First-principles data

Calculations on Ba2SrSnS4 (space group Imma) with r2SCAN+rVV10 yield a C11 of 87.6 GPa, a C12 of 48.8 GPa, a C13 of 18.4 GPa, a C22 of 86.4 GPa, a C23 of 18.9 GPa and a C33 of 118 GPa.
With DFT (r2SCAN), we obtain for AgPdF5 (space group Immm) a plasma energy of 2.89 eV, a root-mean-square Fermi velocity of 4.37 ×10⁵ m/s, a ρλ of 29.6 ×10⁻¹⁶ Ω m², a lowest Drude plasma frequency of 1.07 eV, a maximum plasma energy ħω_p of 3.54 eV and a ρλ product along the best axis of 20.6 ×10⁻¹⁶ Ω m².
Calculations on GeO7Sc2Si (space group No. 8) (-0.75% biaxial strain in the (001) plane) with DFT-PBEsol yield a lowest q = 0 optical phonon frequency ν_opt (minus sign if imaginary) of 115.7 cm-1, an average electronic part of the relative permittivity of 3.737 and a n∞ (orientational average) of 1.933.
With hybrid DFT (HSE06), we obtain for C3N6Sm2 (space group No. 12) (remark: 4f levels left out) a calculated band-gap energy of 3.57 eV.
With DFT (r2SCAN), we obtain for Hf2WMn3 (space group R-3m) a 5d-projected electron count per Hf site in the occupied bands of 3.1, an EF-referenced center of mass of the occupied Hf 5d partial DOS of -1.96 eV, a 5d-projected electron count per W site in the occupied bands of 5.1, an EF-referenced center of mass of the occupied W 5d partial DOS of -2.59 eV, a 3d-projected electron count per Mn site in the occupied bands of 5.8 and an EF-referenced center of mass of the occupied Mn 3d partial DOS of -1.88 eV.
With DFT (r2SCAN), we obtain for a neutral Mg vacancy in CaMg2N2 (space group P-3m1) (Mg-rich) a defect formation enthalpy ΔHf of 4.28 eV.
Calculations on Ce4O8S2U (space group No. 166) with r2SCAN+rVV10 yield a calculated band gap of the insulating spin channel of 1.53 eV.
With HSEsol, we obtain for a (100) slab of yttrium nitride (Y4N3) (space group No. 139) (4.9 Å film) a calculated band-gap energy of 0.00 eV.
With DFT (r2SCAN), we obtain for Ir substituting for Mg in LiNbO3-type MgTiO3 (space group R3c) (1 in 8) a unit-cell parameter a of 5.069 Å, a cell parameter along the c axis of 13.81 Å, an avg. dopant–NN distance (6 neighbors) of 2.071 Å and a volumetric strain based on volume per atom of 0.508 %.
With B3LYP, we obtain for stibnite S3Sb2 (remark: from a calculation that gave no moduli) an elastic stiffness constant C11 of 5.1 GPa, an elastic stiffness constant C12 of 3.9 GPa, an elastic stiffness constant C13 of 3.1 GPa, an elastic stiffness constant C33 of 14.1 GPa, an elastic stiffness constant C44 of 13.7 GPa and an elastic stiffness constant C66 of -1.9 GPa.
With PET-OMAD-S (machine-learned potential), we obtain for a neutral Ti-on-Hf antisite (next to 3 S and 3 Se) in Hf2Ti2SSe7 (space group P3m1) (36-atom cell, from the pure elements) (remark: doubtful: it includes the strain energy of another functional's geometry) a defect formation enthalpy ΔHf of 0.80 eV.
Calculations on calcium iridium silicide (Ca2Ir3Si) (space group No. 166) with hybrid DFT (HSE06) yield a lowest q = 0 optical phonon frequency ν_opt (minus sign if imaginary) of 58.15 cm-1.
With SevenNet-0 (machine-learned potential), we obtain for CdS3SeZn3 (space group No. 160) an incompressibility of 62 GPa.
With DFT (r2SCAN), we obtain for intermetallic Y6In5Sn (space group No. 71) a calculated density of 6.39 g cm⁻³.
Calculations on cesium protactinium chloride (Cs3PaCl7) (space group No. 8) with r2SCAN+rVV10 yield a distance to the convex hull of 71 meV per atom, a cohesive energy of 4.02 eV atom⁻¹, a calculated density of 3.56 g cm⁻³ and a formation energy with SOC of -2.345 eV atom⁻¹.
With DFT-PBEsol, we obtain for copper zinc chloride (Cu2ZnCl4) (space group No. 111) an average volume per atom of 20.8 Å3/atom.
Calculations on B3N5Sb2 (space group No. 119) with DFT (LDA) (remark: doubtful: it includes the strain energy of another functional's geometry) yield a formation energy from the elements of -0.25 eV atom⁻¹.
Calculations on intermetallic SrHfAu2 (space group No. 123) (on the lattice of SrHfPd2) with DFT-PBEsol yield a lowest q = 0 optical phonon frequency ν_opt (minus sign if imaginary) of 77.98 cm-1.
With r2SCAN with HSE06's shift, we obtain for amorphous HfZrAlOxNy (Hf:Zr:Al = 75:19:6, O:N = 50:50) (remark: a learned potential made the glass) a calculated E_Tauc of 3.12 eV and an index of refraction (n) for 633 nm light of 2.494.
Calculations on intermetallic MnRh6In5 (space group No. 65) with DFT (r2SCAN) yield a formation energy from the elements of -0.53 eV atom⁻¹.
With r2SCAN+rVV10 with HSE06 band edges, we obtain for a substitutional Zr impurity at the Sc site (Zr_{Sc}) in barium silver scandium selenide (BaAgScSe3) (space group No. 11) (in the growth that favours it most) a formation energy at the VBM for charge state +1 of -0.28 eV, a formation energy at the VBM for charge state 0 of 0.93 eV and a formation energy at the VBM for charge state -1 of 3.02 eV.
Calculations on intermetallic TaIr5Al4 (space group No. 123) with DFT (LDA) yield an average volume per atom of 13.5 Å3/atom.
Calculations on Ba5Cl2O9Ta2 (space group No. 194) with DFT (r2SCAN) yield an incompressibility of 55 GPa.
Calculations on silver platinum fluoride (Ag2PtF6) (space group No. 136) with DFT (r2SCAN) yield a K0 of 50 GPa.
Calculations on an O self-interstitial (O_{i}) in amorphous O0.625Al0.25Hf0.125 (mean over sites) with hybrid DFT (HSE06) (remark: this method missed its lab check; a learned potential made the glass; only 3 of 6 sites gave a value) yield a vertical CTL (+1 → 0) vs. VBM of 3.39 eV and an energy separation from the vertical +1 → 0 level up to the conduction band edge of 2.47 eV.
Calculations on cesium lanthanum cerium sulfide (Cs4La3CeS8) (space group No. 166) with r2SCAN+rVV10 yield a cerium site moment of 1.00 μB.
Calculations on B3H12KSr (space group No. 33) with r2SCAN shifted to the HSE06 gap yield a direct absorption edge (α = 1 μm⁻¹) of 7.49 eV, a calculated excess of the optical onset over the energy gap of 0.06 eV, a direct absorption edge (α = 10 μm⁻¹) of 7.68 eV, an α_direct at λ = 589 nm of 0.00 per μm and a theoretical maximum power conversion efficiency of a 0.5 μm thick solar cell from direct absorption of 0.0 %.
With hybrid DFT (HSE06), we obtain for NbIrSn (space group F-43m) (+1.6% biaxial strain in the (001) plane) a calculated band-gap energy of 1.22 eV.
Calculations on potassium cadmium manganese bromide (KCd2MnBr8) (space group No. 2) with r2SCAN+U+rVV10 yield a formation energy from the elements of -1.07 eV atom⁻¹.
With r2SCAN + spin-orbit coupling, we obtain for C10H19N2O4P (space group No. 4) a valence-band spin splitting of 1 meV and a conduction-electron spin splitting of 0.00 meV.
With DFT (r2SCAN), we obtain for intermetallic VCo2Al3 (space group No. 123) an absolute value of eQV_zz/h at the cobalt nucleus of 25.5 MHz and a position of the highest-frequency peak in the cobalt NQR spectrum of 5.47 MHz.
Calculations on intermetallic Y4NiIn (space group No. 216) with DFT (r2SCAN) yield a C11 of 87.2 GPa, a C12 of 47.0 GPa and a C44 of 29.1 GPa.